purple gold (AuAl₂) by r2SCAN meta-GGA -> charge-current spin polarization P_j (majority spin positive) 0.00 %, minimum directional plasma frequency 7.77 eV, plasma frequency maximized over polarization directions 7.77 eV, bulk resistivity times mean free path, ρ_0λ 10.1 10⁻¹⁶ Ω m², resistivity–mean free path product along the most favorable axis 10.1 10⁻¹⁶ Ω m², ρλ along the worst axis 10.1 10⁻¹⁶ Ω m²